Computed values

- (011)-oriented SrPdGa<sub>3</sub> surface [Cmcm]: PBEsol surface energy γ 0.98 J m-2
- (113)-oriented Mg<sub>3</sub>CdTe<sub>4</sub> surface [P-4m2]: r2SCAN surface energy γ 0.44 J m-2
- (20-1)-oriented perrierite-type Sr<sub>4</sub>Ti<sub>5</sub>Si<sub>4</sub>O<sub>22</sub> surface [C2/m], outermost layer a half-occupied layer of Ti, subsurface 2 O: r2SCAN surface energy γ 1.40 J m-2
- GaAl4Sb5 [I-4m2], (100) surface, 4.4 Å film: PBEsol surface energy γ 0.53 J m-2
- (101)-oriented La<sub>5</sub>AgIn<sub>4</sub> surface [P4/mmm], 10.9 Å thick layer: HSE06 (remark: doubtful: it includes the strain energy of another functional's geometry) surface energy γ 1.08 J m-2
- (112)-oriented Ir<sub>3</sub>Si surface [I4/mcm]: r2SCAN surface energy γ 2.72 J m-2
- (10-10)-oriented 8H-carborundum surface, outermost layer SiC (out of Si<sub>3</sub>C<sub>3</sub>), subsurface Si<sub>2</sub>C<sub>2</sub> (out of Si<sub>3</sub>C<sub>3</sub>) and Si<sub>2</sub>C<sub>2</sub>: r2SCAN surface energy γ 3.85 J m-2 [experiment: SiC (hexagonal, P63mc): mean surface energy 3 J/m²]
- (0001)-oriented Mn5Si3-type Y<sub>5</sub>Si<sub>3</sub> surface, outermost layer a half-occupied layer of Y, subsurface Y<sub>3</sub>Si<sub>3</sub>: r2SCAN surface energy γ 1.21 J m-2
- (10-1)-oriented Li<sub>2</sub>BeSnTe<sub>4</sub> surface [Pm]: r²SCAN+rVV10 (remark: perhaps lowered by a distortion) surface energy γ 0.40 J m-2
- (20-21)-oriented ThCo<sub>3</sub>Si<sub>2</sub> surface [P6/mmm]: r2SCAN surface energy γ 1.79 J m-2
- (311)-oriented Cu3Au-type VIr<sub>3</sub> surface, 6.9 Å thick layer: r2SCAN surface energy γ 3.43 J m-2
- (01-12)-oriented yttrium sulphate surface [R-3c], outermost layer O, subsurface SO<sub>2</sub>: r2SCAN surface energy γ 0.49 J m-2
- (301)-oriented antimony selenide bromide surface [Pnma]: r²SCAN+rVV10 surface energy γ 0.22 J m-2
- Ag2Ga2SSe3 [C2], (100) surface, 16.3 Å film: GAM (remark: doubtful: it includes the strain energy of another functional's geometry) surface energy γ 0.45 J m-2
- Cu2ZnSnS4 [I-42m], (001) surface, ending in half a plane of Cu over 2 S: r2SCAN surface energy γ 0.41 J m-2
- AgBe2AlTe4 (102) [I-42m, no. 121]: r2SCAN surface energy γ 0.34 J m-2
- (001)-oriented Ti<sub>4</sub>TaN<sub>5</sub> surface [I4/m]: r2SCAN surface energy γ 1.46 J m-2
- (11-23)-oriented Sc<sub>2</sub>Cu<sub>17</sub> surface [R-3m]: r2SCAN surface energy γ 1.63 J m-2
- (101)-oriented RhNi<sub>2</sub>Zn<sub>3</sub> surface [P4/mmm], 11.0 Å thick layer: AM05 (remark: doubtful: it includes the strain energy of another functional's geometry) surface energy γ 2.58 J m-2
- (10-1)-oriented monoclinic hafnium dioxide surface, outermost layer O, subsurface Hf: r2SCAN surface energy γ 1.62 J m-2
- InGa2BAs4 [Cm], (010) surface, 3.9 Å film: PBEsol surface energy γ 0.44 J m-2
- Hf2RuPdAs2 [I-42d], (111) surface: r2SCAN (remark: may be polar) surface energy γ 1.84 J m-2
- (001)-oriented bismuth trisulfide surface [C2/m]: r²SCAN+rVV10 surface energy γ 0.30 J m-2
- CsInS2 [C2/c], (001) surface: r2SCAN surface energy γ 0.21 J m-2